Simulation summary

P63/mmc Nb2GaC(0001) on P63/mmc BN(0001)
functional: r2SCAN+rVV10
remark: this method failed a lab check: work of separation
interface separation energy: 0.999 J m⁻²

NaYS2 (0001) [R-3m]/YPO4 (100) [I41/amd] interface
functional: r2SCAN+rVV10
interface separation energy: 0.348 J m⁻²
smallest cross-interface atomic separation: 2.31 Å
dipole-induced potential shift at the interface: -0.572 eV

YGe (010) [Cmcm]/PdSb2 (100) [Pa-3] interface
functional: r2SCAN+rVV10
interface separation energy: 1.61 J m⁻²
smallest cross-interface atomic separation: 2.99 Å
work function difference (YGe minus PdSb2): -1.99 eV

KF (100) [Fm-3m]/Lu2O3 (100) [Ia-3] interface
functional: r2SCAN+rVV10
interface separation energy: 1.08 J m⁻²
smallest cross-interface atomic separation: 2.09 Å
dipole-induced potential shift at the interface: -1.01 eV

Na (110)/ThO2 (111) stack
functional: r2SCAN+rVV10
remark: this method failed a lab check: a work of adhesion's change between two substrates
work of interfacial separation per unit area: 0.47 J m⁻²
interfacial work of adhesion (bounded above by 2γ of the metal): 0.47 J m⁻²
Young–Dupré contact angle: 38 deg

Im-3m K(110) on Immm Nb3B4(001)
functional: r2SCAN+rVV10
interface separation energy: 0.82 J m⁻²
smallest cross-interface atomic separation: 3.48 Å
work function difference (K minus Nb3B4): -1.65 eV

LiI (100) [Fm-3m]/ZrO2 (111) [Fm-3m] interface
functional: r2SCAN+rVV10
interface separation energy: 0.34 J m⁻²
smallest cross-interface atomic separation: 2.00 Å
dipole-induced potential shift at the interface: 0.71 eV

HfO2 (100) [Pca21]/BiVO4 (010) [C2/c] interface
functional: r2SCAN+rVV10
interface separation energy: 2.34 J m⁻²
smallest cross-interface atomic separation: 2.22 Å
dipole-induced potential shift at the interface: 0.132 eV

Au (110) [Fm-3m]/PbTiO3 (100) [P4mm] interface
functional: r2SCAN+rVV10
remark: this method failed a lab check: work of separation
interface separation energy: 0.98 J m⁻²

AuSn (10-10) [P63/mmc]/BaTiO3 (100) [P4mm] interface
functional: r2SCAN+rVV10
remark: this method failed a lab check: work of separation
interface separation energy: 0.77 J m⁻²

Cu2SiSe3 (010) [Cc]/NaO (10-10) [P-62m] interface
functional: r2SCAN+rVV10
interface separation energy: 1.47 J m⁻²
smallest cross-interface atomic separation: 1.59 Å
dipole-induced potential shift at the interface: 1.48 eV

I4/m Nb5Te4(110) on P4mm BaTiO3(210)
functional: r2SCAN+rVV10
remark: this method failed a lab check: work of separation
interface separation energy: 0.84 J m⁻²

Al2O3 (0001) [R-3c]/MoS2 (0001) [P63/mmc] interface, lattice match 2
functional: r2SCAN+rVV10
interface separation energy: 0.468 J m⁻²
smallest cross-interface atomic separation: 2.68 Å
dipole-induced potential shift at the interface: 0.402 eV

R-3m RbNdO2(10-14) on P63/mmc InSe(0001)
functional: r2SCAN+rVV10
interface separation energy: 0.293 J m⁻²
smallest cross-interface atomic separation: 3.42 Å
dipole-induced potential shift at the interface: -0.666 eV

Sn(100) on Li2O(111) (antifluorite structure)
functional: r2SCAN+rVV10
remark: this method failed a lab check: a work of adhesion's change between two substrates
work of interfacial separation per unit area: 0.410 J m⁻²
interfacial work of adhesion (bounded above by 2γ of the metal): 0.406 J m⁻²
Young–Dupré contact angle: 108 deg

Fm-3m MnS(100) on I-42d CuGaS2(110)
functional: r2SCAN+rVV10
interface separation energy: 0.690 J m⁻²
smallest cross-interface atomic separation: 2.39 Å
dipole-induced potential shift at the interface: -1.11 eV

YH2 (111) [Fm-3m]/Bi2GeTe4 (0001) [R-3m] interface, lattice match 2
functional: r2SCAN+rVV10
remark: this method failed a lab check: work of separation
interface separation energy: 1.19 J m⁻²

Fm-3m NaBr(100) on R-3 CaPtF6(11-20)
functional: r2SCAN+rVV10
interface separation energy: 0.39 J m⁻²
smallest cross-interface atomic separation: 2.18 Å
dipole-induced potential shift at the interface: -0.58 eV

P42/mnm MgF2(110) on F-43m BeSe(110)
functional: r2SCAN+rVV10
interface separation energy: 0.891 J m⁻²
smallest cross-interface atomic separation: 1.50 Å
dipole-induced potential shift at the interface: -0.407 eV

CuAl (10-1) [C2/m]/AlN (10-10) [P63mc] interface
functional: r2SCAN+rVV10
remark: this method failed a lab check: work of separation
interface separation energy: 1.99 J m⁻²

PtIn2 (110) [Fm-3m]/CdSe (110) [F-43m] interface
functional: r2SCAN+rVV10
remark: this method failed a lab check: work of separation
interface separation energy: 0.99 J m⁻²

Fd-3m LuRh2(100) on P6/mmm YB2(10-11)
functional: r2SCAN+rVV10
interface separation energy: 3.65 J m⁻²
smallest cross-interface atomic separation: 1.99 Å
work function difference (LuRh2 minus YB2): 1.15 eV

YB2 (10-11) [P6/mmm]/TiSi (110) [Pnma] interface, lattice match 3
functional: r2SCAN+rVV10
interface separation energy: 2.53 J m⁻²
smallest cross-interface atomic separation: 1.99 Å
work function difference (YB2 minus TiSi): -1.17 eV

Fm-3m Rh(100) on I41/a CaZnF4(001)
functional: r2SCAN+rVV10
remark: this method failed a lab check: work of separation
interface separation energy: 0.71 J m⁻²

Co2FeAl (110) [Fm-3m]/SiB3 (110) [Imma] interface
functional: r2SCAN+rVV10
remark: this method failed a lab check: work of separation
interface separation energy: 3.08 J m⁻²

SrS (100) [Fm-3m]/SrAs (10-10) [P-62m] interface
functional: r2SCAN+rVV10
interface separation energy: 0.708 J m⁻²
smallest cross-interface atomic separation: 3.06 Å
dipole-induced potential shift at the interface: -0.239 eV

Mg3Sb2 (0001) [P-3m1]/MnSe (100) [Fm-3m] interface
functional: r2SCAN+rVV10
interface separation energy: 0.802 J m⁻²
smallest cross-interface atomic separation: 2.62 Å
dipole-induced potential shift at the interface: -0.758 eV

Mo (110)/baddeleyite-type ZrO2 (111) stack
functional: r2SCAN+rVV10
remark: this method failed a lab check: a work of adhesion's change between two substrates
work of interfacial separation per unit area: 1.85 J m⁻²
interfacial work of adhesion (bounded above by 2γ of the metal): 1.85 J m⁻²
Young–Dupré contact angle: 117 deg

Ba5Sb4 (100) [Cmce]/CdO (100) [Fm-3m] interface
functional: r2SCAN+rVV10
interface separation energy: 1.05 J m⁻²
smallest cross-interface atomic separation: 2.18 Å

Si3N4 (10-10) [P31c]/Li2AgSb (110) [F-43m] interface
functional: r2SCAN+rVV10
interface separation energy: 1.54 J m⁻²
smallest cross-interface atomic separation: 1.91 Å
dipole-induced potential shift at the interface: 0.96 eV

Hf (10-11) [P63/mmc]/TiC (100) [Fm-3m] interface
functional: r2SCAN+rVV10
interface separation energy: 3.90 J m⁻²
smallest cross-interface atomic separation: 2.21 Å
work function difference (Hf minus TiC): -0.67 eV

AgGaSe2 (110) [I-42d]/AlInP2 (100) [P-4m2] [zincblende (110)] interface, lattice match 2
functional: r2SCAN+rVV10
interface separation work (W_sep): 0.68 J m⁻²
min. cross-interface atomic distance: 2.30 Å
dipole-induced energy shift at the interface: 0.11 eV